optB86b-vdW run on hexagonal LaCuMg [P-62m] finished: conventional cell volume (9 atoms) = 220.4 Å³
PBE run on orthorhombic Ni3Fe2SmP3 [Cmcm] finished: conventional cell volume = 478.8 Å³, number of atoms in the cell = 36, volume per atom = 13.30 Å³
SCAN+rVV10 run on monoclinic Pt2PdTeS5 [Cm] finished: volume of the conventional unit cell (Z = 2) = 352.5 Å³
WC run on rhombohedral Zn3CdS3Se [R3m] finished: unit-cell volume (hexagonal axes) = 507.7 Å³, number of formula units Z = 3, volume per atom = 21.16 Å³
r2SCAN+U+rVV10 run on orthorhombic CrK5Cl8 [Cmmm] finished: unit cell volume = 912.5 Å³, number of formula units Z = 2
r²SCAN run on Cs3SeO4H [P-43m] finished: volume of the unit cell (9 atoms) = 228.2 Å³, volume per atom = 25.36 Å³
r2SCAN+rVV10 run on monoclinic SnBaI4 [C2/m] finished: unit cell volume = 551.8 Å³, number of atoms in the cell = 12, volume per atom = 45.98 Å³
PET-OMat-S+D3(BJ) (machine-learned potential) run on trigonal HgCdSSe [P3m1] finished: unit cell volume (4 atoms) = 109.3 Å³
PBE run on trigonal SnO2 [P3_221] finished: conventional cell volume = 161.7 Å³, number of formula units Z = 3
PBEsol run on orthorhombic Zn3MgF8 [Immm] finished: conventional cell volume = 275.3 Å³, number of atoms in the cell = 24
SevenNet-l3i5 (machine-learned potential) run on B20 AlPd finished: cell volume V (Z = 4) = 118.2 Å³, volume per atom = 14.77 Å³
PET-OMat-S (machine-learned potential) run on monoclinic Sn4Ni3 [C2/m] finished: cell volume V = 254.9 Å³, number of atoms in the cell = 14
rSCAN run on NaAgTe [F-43m] finished: cell volume = 326.9 Å³, number of formula units Z = 4
PBEsol run on ZrMnGa2 [Cmmm] finished: volume of the unit cell (Z = 4) = 252.4 Å³
LDA run on trigonal Sc2YN3 [P-3m1] finished: volume of the unit cell (6 atoms) = 71.26 Å³
r2SCAN+rVV10 run on orthorhombic CoTeI [Pmmn] finished: conventional cell volume = 157.4 Å³, number of formula units Z = 2